Calculated properties

Calculations on Ba2Sr3Al5Ge in #187 with r2SCAN meta-GGA yield an imaginary part of the interband dielectric function at 0.5 eV of 16, an imaginary part of the interband dielectric function at 0.75 eV of 25, an imaginary part of the interband dielectric function at 1 eV of 35, an imaginary part of the interband dielectric function at 1.25 eV of 34, an imaginary part of the interband dielectric function at 1.5 eV of 22 and an imaginary part of the interband dielectric function at 2 eV of 20.
Calculations on Ti2W2Rh in #139 with r2SCAN meta-GGA yield an imaginary part of the interband dielectric function at 0.5 eV of 59, an imaginary part of the interband dielectric function at 0.75 eV of 51, an imaginary part of the interband dielectric function at 1 eV of 48, an imaginary part of the interband dielectric function at 1.25 eV of 42, an imaginary part of the interband dielectric function at 1.5 eV of 40 and an imaginary part of the interband dielectric function at 2 eV of 32.